compound, symmetry, method, remark, result
L10 TiGa, -, r2SCAN+rVV10, -, conventional cell volume 30.62 Å³; number of formula units Z 1; volume per atom 15.31 Å³
Li2 Na1 S2 Se2 Ta1, "Fmm2, orthorhombic", DFT-PBEsol, -, conventional cell volume 777.9 Å³; number of atoms in the cell 32; volume per atom 24.31 Å³
La1 O6 Ru2 Sc1, "C2/m, monoclinic", DFT-PBEsol, -, conventional cell volume 232.3 Å³; number of atoms in the cell 20
BeF2, C2/c, r2SCAN0, -, conventional cell volume 600.0 Å³; number of atoms in the cell 48
Ir1 W1, "P4/nmm, tetragonal", PET-OMat-S (machine-learned potential), -, conventional cell volume 61.58 Å³; number of formula units Z 2; volume per atom 15.40 Å³
Ca2 O8 Sn3, "R-3m, rhombohedral", DFT-HSE06, -, conventional cell volume (hexagonal axes) 542.1 Å³; number of formula units Z 3
diindium selenide, "R-3m, rhombohedral", SOGGA, -, "conventional cell volume (hexagonal axes, Z = 6) 459.3 Å³"
Cu2TlTe2, I4/mmm, DFT-PBEsol, -, conventional cell volume (10 atoms) 234.2 Å³; volume per atom 23.43 Å³
Ga3 In1 O6, "Cm, monoclinic", DFT-PBEsol, -, conventional cell volume 233.0 Å³; number of atoms in the cell 20
Ge1 Si1, "P3m1, trigonal", PET-MAD-S 1.6 (machine-learned potential), -, conventional cell volume (6 atoms) 128.4 Å³
Mn1 O6 Se1 Sr2, "I4/m, tetragonal", DFT-HSE06, not the ground state, conventional cell volume (Z = 2) 234.0 Å³
Bi1 La1 Sn1, "P4/nmm, tetragonal", DFT-r2SCAN, -, conventional cell volume 191.6 Å³; number of formula units Z 2